{"compound": "Sr2AgGa7", "space_group": "P-4m2", "method": "r²SCAN", "g(E_F) [per eV per atom]": 0.26}
{"compound": "CuCr4O12", "space_group": "C2", "method": "r²SCAN+U", "g(E_F) [per eV per atom]": 0.038}
{"compound": "tetragonal Ti2CrCoRh2Al2", "space_group": "P-4m2, #115", "method": "r²SCAN", "g(E_F) [per eV per atom]": 0.20}
{"compound": "EuVF6", "space_group": "R-3", "method": "r²SCAN+U", "g(E_F) [per eV per atom]": 0.61}
{"compound": "Mg3IrPt2In3", "space_group": "P-62m", "method": "r²SCAN", "g(E_F) [per eV per atom]": 0.34}
{"compound": "orthorhombic CaLa2Zn2", "space_group": "Cmcm, #63", "method": "r²SCAN", "g(E_F) [per eV per atom]": 1.05}
{"compound": "orthorhombic Sr3TlBi2", "space_group": "Immm, #71", "method": "r²SCAN+rVV10", "g(E_F) [per eV per atom]": 0.13}
{"compound": "monoclinic Pd2PtTe6", "space_group": "C2/m, #12", "method": "r²SCAN+rVV10", "g(E_F) [per eV per atom]": 0.37}
{"compound": "monoclinic Gd5YN6", "space_group": "C2/m, #12", "method": "r²SCAN", "g(E_F) [per eV per atom]": 0.022}
{"compound": "Y2ZrP3", "space_group": "I4/mmm", "method": "r²SCAN", "g(E_F) [per eV per atom]": 0.25}
{"compound": "BaAgIn2", "space_group": "R3m", "method": "r²SCAN", "g(E_F) [per eV per atom]": 0.43}
{"compound": "SrLaAg2", "space_group": "Amm2", "method": "r²SCAN", "g(E_F) [per eV per atom]": 0.75}
{"compound": "triclinic NaCu2CoF6", "space_group": "P1, #1", "method": "r²SCAN+U", "g(E_F) [per eV per atom]": 0.27}
{"compound": "Ba2YSnO6", "space_group": "Fm-3m", "method": "r²SCAN", "g(E_F) [per eV per atom]": 0.52}
{"compound": "tetragonal Sc3AgZn2", "space_group": "P4/mmm, #123", "method": "r²SCAN", "g(E_F) [per eV per atom]": 0.71}
{"compound": "tetragonal SrIrPdSn2", "space_group": "P4/nmm, #129", "method": "r²SCAN", "g(E_F) [per eV per atom]": 0.51}
{"compound": "TiPd5Cu4", "space_group": "P4/mmm", "method": "r²SCAN", "g(E_F) [per eV per atom]": 0.41}
{"compound": "BaIn5", "space_group": "Cmmm", "method": "r²SCAN", "g(E_F) [per eV per atom]": 0.41}
{"compound": "monoclinic La4AuSe3", "space_group": "P2/c, #13", "method": "r²SCAN+rVV10", "g(E_F) [per eV per atom]": 0.73}
{"compound": "tetragonal Sr2Pd4Sb3As", "space_group": "P-4m2, #115", "method": "r²SCAN", "g(E_F) [per eV per atom]": 0.43}
{"compound": "orthorhombic V5Ru6As", "space_group": "Immm, #71", "method": "r²SCAN", "g(E_F) [per eV per atom]": 0.63}
{"compound": "orthorhombic YPd6Zn5", "space_group": "Cmmm, #65", "method": "r²SCAN", "g(E_F) [per eV per atom]": 0.28}
{"compound": "tetragonal ScNb2Pd9", "space_group": "I4/mmm, #139", "method": "r²SCAN", "g(E_F) [per eV per atom]": 0.33}
{"compound": "monoclinic Sc6PS2", "space_group": "C2/m, #12", "method": "r²SCAN", "g(E_F) [per eV per atom]": 0.57}
{"compound": "monoclinic Y8As4S3", "space_group": "C2/m, #12", "method": "r²SCAN", "g(E_F) [per eV per atom]": 0.45}
{"compound": "hexagonal DyMn6Sn6", "space_group": "P6/mmm, #191", "method": "r²SCAN", "g(E_F) [per eV per atom]": 0.53}
{"compound": "tetragonal VRh3Al2", "space_group": "P4/mmm, #123", "method": "r²SCAN", "g(E_F) [per eV per atom]": 0.36}
{"compound": "Ca4PuS5", "space_group": "I4/mmm", "method": "r²SCAN", "g(E_F) [per eV per atom]": 0.17}
{"compound": "trigonal Y3ZnIn2", "space_group": "P-3m1, #164", "method": "r²SCAN", "g(E_F) [per eV per atom]": 0.60}
{"compound": "orthorhombic ordered Hg0.75Cd0.25H", "space_group": "Immm, #71", "method": "r²SCAN+rVV10", "g(E_F) [per eV per atom]": 0.17}
{"compound": "HfZr3Rh4", "space_group": "P4/mmm", "method": "r²SCAN", "g(E_F) [per eV per atom]": 0.94}
{"compound": "orthorhombic AgIn8Ga2", "space_group": "Immm, #71", "method": "r²SCAN", "g(E_F) [per eV per atom]": 0.42}